Simulation summary

* vacancy-ordered double perovskite cesium hexabromotellurate(IV): revPBE+D3 unit cell volume 1355 Å³, number of formula units Z 4, volume per atom 37.64 Å³
* rhombohedral CBrAs (space group R3m, No. 160): r2SCAN+D3(BJ) unit cell volume (hexagonal axes, 9 atoms) 268.2 Å³, volume per atom 29.80 Å³
* tetragonal copper cobaltite (space group I4$_1$/amd, No. 141): r2SCAN+U volume of the unit cell 257.0 Å³, number of atoms in the cell 28
* Hf4Zn2In5 (space group P2/m): r2SCAN+SOC unit cell volume 223.6 Å³, number of formula units Z 1
* Ag2AlBr5 (space group C2/c): r2SCAN+rVV10 conventional cell volume (32 atoms) 958.7 Å³
* monoclinic Cu$_3$AgCd$_2$Si$_2$S$_8$ (space group C2, No. 5): BLYP conventional cell volume (32 atoms) 692.7 Å³
* trigonal NbTi$_3$CN$_3$ (space group P3m1, No. 156): PET-OMat-S (machine-learned potential) volume of the conventional unit cell (8 atoms) 83.09 Å³
* monoclinic KCuCo$_3$O$_8$ (space group C2/m, No. 12): r2SCAN+U volume of the conventional unit cell 355.7 Å³, number of formula units Z 2